Within r2SCAN+rVV10, calcium selenogallate (CaGa2Se4) in Cccm is found to have a Ca-site Vzz of 0.95 ×10²¹ V/m², a ηQ(Ca) of 0.89, a size of the Ca NMR quadrupolar coupling CQ of 0.936 MHz, a highest nuclear quadrupole resonance frequency of calcium of 0.183 MHz, a Ga-site Vzz of -2.42 ×10²¹ V/m² and a ηQ(Ga) of 0.59.